Simulation summary

(Al<sub>x</sub>Co<sub>1−x</sub>)<sub>2</sub>O<sub>3</sub> (x = 0.75) (space group R-3c), chemically disordered alloy by r²SCAN -> average nearest-neighbor distance d(Al–O) 1.91 Å, average nearest-neighbor distance d(Co–O) 1.92 Å
Cr<sub>x</sub>Ti<sub>1−x</sub>N (x = 0.25) (space group Fm-3m), chemically disordered alloy by r²SCAN -> average nearest-neighbor distance d(Cr–N) 2.09 Å, average nearest-neighbor distance d(Ti–N) 2.11 Å
AgGa(Te<sub>1−x</sub>S<sub>x</sub>)<sub>2</sub> (x = 0.25) (space group I-42d), chemically disordered alloy by r2SCAN+rVV10 -> average nearest-neighbor distance d(Ag–Te) 2.78 Å, average nearest-neighbor distance d(Ag–S) 2.55 Å, average nearest-neighbor distance d(Ga–Te) 2.62 Å, average nearest-neighbor distance d(Ga–S) 2.33 Å
Sc<sub>2</sub>S<sub>1.9</sub>Se<sub>1.1</sub> (space group Fddd), chemically disordered alloy by r²SCAN -> average nearest-neighbor distance d(Sc–S) 2.59 Å, average nearest-neighbor distance d(Sc–Se) 2.69 Å
GdV<sub>x</sub>Fe<sub>1−x</sub>O<sub>3</sub> (x = 0.75) (space group Pnma), chemically disordered alloy by r2SCAN+U -> average nearest-neighbor distance d(V–O) 2.02 Å, average nearest-neighbor distance d(Fe–O) 2.03 Å
CuAl<sub>x</sub>Rh<sub>1−x</sub>O<sub>2</sub> (x = 0.733) (space group R-3m), chemically disordered alloy by r²SCAN -> average nearest-neighbor distance d(Al–O) 1.91 Å, average nearest-neighbor distance d(Rh–O) 2.04 Å
ZrSiS<sub>1−x</sub>Se<sub>x</sub> (x = 0.75) (space group P4/nmm), chemically disordered alloy by r²SCAN -> average nearest-neighbor distance d(Zr–S) 2.67 Å, average nearest-neighbor distance d(Zr–Se) 2.75 Å
Sr(Bi<sub>x</sub>Sb<sub>1−x</sub>)<sub>2</sub>O<sub>6</sub> (x = 0.75) (space group P-31m), chemically disordered alloy by r²SCAN -> average nearest-neighbor distance d(Bi–O) 2.11 Å, average nearest-neighbor distance d(Sb–O) 2.00 Å
Be0.75Zn0.25SiN2 (space group Pna21), random alloy by r²SCAN -> average nearest-neighbor distance d(Be–N) 1.80 Å, average nearest-neighbor distance d(Zn–N) 1.98 Å
W<sub>x</sub>Pt<sub>1−x</sub>Se<sub>2</sub> (x = 0.95) (space group P6<sub>3</sub>/mmc), chemically disordered alloy by r2SCAN+rVV10 -> average nearest-neighbor distance d(W–Se) 2.53 Å, average nearest-neighbor distance d(Pt–Se) 2.66 Å
Ti<sub>x</sub>Mg<sub>1−x</sub>B<sub>2</sub> (x = 0.5) (space group P6/mmm), chemically disordered alloy by r²SCAN -> average nearest-neighbor distance d(Ti–B) 2.41 Å, average nearest-neighbor distance d(Mg–B) 2.45 Å
AgGa0.9Al0.1O2 (space group R-3m), random alloy by r²SCAN -> average nearest-neighbor distance d(Ga–O) 1.99 Å, average nearest-neighbor distance d(Al–O) 1.93 Å